At the r2SCAN meta-GGA level, rhombohedral Ag6Ga8Sn intermetallic (R-3, no. 148) shows a volume of 18.4 Å³ per atom.
At the r2SCAN meta-GGA level, rhombohedral silver copper chromium selenide (AgCu3Cr8Se16) (R3m, no. 160) shows a shear modulus of 26.4 GPa, a Young's modulus of 71.2 GPa, a Poisson ratio of 0.35, a density of 5.75 g/cm³, a hydrostatic bulk modulus of 77.9 GPa and a universal anisotropy index of 0.02.
According to r2SCAN meta-GGA, Tl2S3 (C2/c) has a formation energy of -0.18 eV per atom.
At the AMSET without the carriers' screening of phonons (r2SCAN's bands fitted to HSE06's, with spin-orbit coupling) level, Ge4Te3S (R-3m) (temperature: 600, bands: hse06, carriers: electrons, doping: 19) shows a share of polar phonons in the pure crystal's scattering of electrons at 600 K of 82 %, a rate at which polar phonons scatter electrons in the pure crystal at 600 K of 37.7 per ps, a conductivity with 10¹⁹ electrons per cm³ at 600 K by AMSET of 157 S/cm and a Seebeck coefficient with 10¹⁹ electrons per cm³ at 600 K by AMSET of -335 μV/K.
At the HSEsol level, orthorhombic strontium lead silicide (SrPbSi) (Pnma, no. 62) shows a calculated band gap of 0.00 eV.
According to PBEsol+DMFT, trigonal V6TeSe (P-3, no. 147) has a largest lasting moment of a d shell in the paramagnet of 0.163 μB, a largest instantaneous moment of a d shell of 1.887 μB and a mass enhancement of the quasiparticles of 1.264.
At the HSE06 hybrid DFT level, monoclinic Cs2KRbTe2Se4 (Cm, no. 8) shows a formation energy of -0.93 eV per atom.
According to r2SCAN meta-GGA, Au5Zn3 (Immm) has a unscreened plasma energy of free electrons of 8.04 eV, a least unscreened plasma energy over polarisations of 7.67 eV, a plasmonic quality −ε1/ε2 at 633 nm of 1.7, a sunlight absorbed by an opaque piece of 19 %, a daylight through a 10 nm film of 37 % and a width of hyperbolic range of 0.00 eV.
At the HSE06+D3 level, monoclinic SiH3F (P2_1/c, no. 14) (+2.25% shear strain between [001] and [010]) shows a calculated smallest direct gap of 7.625 eV, an energy relative to the unstrained cell of -0.116 meV/atom and a shear stress of 0.035 GPa.
At the r2SCAN+rVV10 level, trigonal bismuth scandium sulfide (BiScS2) (P3m1, no. 156) shows a states at the Fermi level per eV per atom of its element (Bi 6s) of 0.014, a states at the Fermi level per eV per atom of its element (Bi 6p) of 0.46, a states at the Fermi level per eV per atom of its element (Sc 3d) of 0.039 and a states at the Fermi level per eV per atom of its element (S 3p) of 0.017.
At the r2SCAN+rVV10 level, V3O2Te4 (C2/m) shows an exfoliation energy of 14.8 meV/Å² and an exfoliation energy without the dispersion term of 1.95 meV/Å².
At the r2SCAN+rVV10 level, monoclinic potassium sodium neptunium bromide (K2NaNpBr6) (P2_1/c, no. 14) shows a sizes of spin moments (with spin-orbit coupling, Np) of 3.63 μB and a net spin moment (with spin-orbit coupling) of 3.88 μB per formula unit.
According to r2SCAN+rVV10, hexagonal terbium iron antimonide (Tb6FeSb2) (P-62m, no. 189) (remark: 4f levels left out) has a calculated band gap of 0.00 eV.
At the r2SCAN meta-GGA level, monoclinic MgSn(PO4)2 (C2/m, no. 12) (at 300 K) shows a lattice thermal conductivity of 8.1 W/(m K), an isotopically pure lattice thermal conductivity of 8.2 W/(m K), a lattice thermal conductivity in 100 nm grains of 5.4 W/(m K), a lattice thermal diffusivity of 3.5 mm²/s, an isochoric heat capacity of 2.34 MJ/(m³ K) and a heat capacity weighted anharmonic linewidth percent of frequency of 1.6.
At the HSE06 hybrid DFT level, Y2CuZnAs2O2 (P-4m2) shows a density of states within about 0.2 eV of the Fermi level of 0.149 states/eV per atom.
At the HSE06 hybrid DFT level, monoclinic Ag2HgSiTeSe3 (Cm, no. 8) shows a calculated band gap of 0.81 eV.